Computed values

With r²SCAN, we obtain for Y6Ni23 (P3m1, no. 156) a volume of the unit cell (Z = 1) of 408.3 Å³ and a volume per atom of 14.08 Å³.
Calculations on VHfTaTe6 (R3, no. 146) with rev-vdW-DF2 yield a volume of the unit cell (hexagonal axes) of 738.5 Å³ and a number of atoms in the cell of 27.
With SevenNet-l3i5 (machine-learned potential), we obtain for GeSi4C5 (I-4) a volume of the unit cell of 217.2 Å³, a number of atoms in the cell of 20 and a volume per atom of 10.86 Å³.
Calculations on K2HfAs2 (Ibam, no. 72) with r2SCAN+rVV10 yield a volume of the unit cell (20 atoms) of 659.6 Å³.
Calculations on NbNi4Ga (C2/m, no. 12) with SevenNet-0 (machine-learned potential) yield a volume of the unit cell of 149.4 Å³ and a number of atoms in the cell of 12.
Calculations on SrCdF4 (I41/a, no. 88) with PBEsol yield a volume of the unit cell of 350.6 Å³ and a number of formula units Z of 4.
With PBEsol, we obtain for ErCuHg2 (F-43m, no. 216) a volume of the unit cell (Z = 4) of 308.5 Å³.
Calculations on FrLaS2 (P63/mmc) with PBEsol yield a volume of the unit cell (8 atoms) of 257.5 Å³.
With r²SCAN, we obtain for TiGeSi (Cmcm, no. 63) a volume of the unit cell of 181.7 Å³, a number of atoms in the cell of 12 and a volume per atom of 15.14 Å³.
Calculations on vacancy-ordered double perovskite Cs2TeBr6 (Fm-3m, no. 225) with LDA yield a volume of the unit cell (36 atoms) of 1179 Å³.
With r2SCAN+D3(BJ)-ATM, we obtain for CaScCu2Ga2 (P-3m1, no. 164) a volume of the unit cell (6 atoms) of 109.0 Å³.
Calculations on LiInCr4S8 (F-43m) with r²SCAN yield a volume of the unit cell (Z = 4) of 1057 Å³.